DFT results

BaF$_6$Ru [P$\bar{1}$, no. 2] / DFT (r2SCAN) / gap slope with pressure -12.3 meV/GPa / calculated gap slope with log volume 0.51 eV / calculated least direct gap slope with log volume 0.24 eV / log moment slope with log volume 0.03 / hydrostatic bulk modulus 41.8 GPa
AgCdCuGeSe$_4$ [I$\bar{4}$, no. 82] / r2SCAN+rVV10 / gap slope with pressure 43.2 meV/GPa / calculated gap slope with log volume -2.66 eV / calculated least direct gap slope with log volume -2.66 eV / hydrostatic bulk modulus 61.7 GPa
Ga$_2$MgTe$_4$ [I$\bar{4}$2m, no. 121] / r2SCAN+rVV10 / gap slope with pressure 24.0 meV/GPa / calculated gap slope with log volume -0.79 eV / calculated least direct gap slope with log volume -0.79 eV / hydrostatic bulk modulus 33.0 GPa
Ba$_3$P$_6$Si$_4$ [P2$_1$/m, no. 11] / DFT (r2SCAN) / gap slope with pressure -26.1 meV/GPa / calculated gap slope with log volume 1.41 eV / calculated least direct gap slope with log volume 1.41 eV / hydrostatic bulk modulus 54.0 GPa